Computed values

compound  space group  theory  heat of formation [eV/atom]  measured
dimercury difluoride  I4/mmm  HSEsol  -1.25  formation enthalpy -492 kJ/mol for Hg2F2 (tetragonal, 298 K)